Compound  Space group  Case  Functional  Remark  Result
MgZrPd2Cu2Al2  P-4m2  -  DFT-r2SCAN  -  G 39.2 GPa; modulus of elasticity in tension 107 GPa; Poisson's ratio (μ) 0.36; volumetric mass density 6.93 g cm⁻³; bulk modulus 129 GPa; universal elastic anisotropy index 1.0
Ru2PtCuAl4  C222  -  MACE-MPA-0 (machine-learned potential)  -  lowest optical phonon frequency at Γ (imaginary shown as negative) 58.24 1/cm
Hf2Mn3Ga  R-3m  -  HISS  -  lowest optical phonon frequency at Γ (imaginary shown as negative) 112.1 1/cm
Cu2InGaO4  P-3m1  In antisite on the Cu site (In_{Cu})  r2SCAN with HSE06 band edges  further charges may be stable  spectral width of the emission at room temperature (e⁻ capture, initial q = +2) 0.34 eV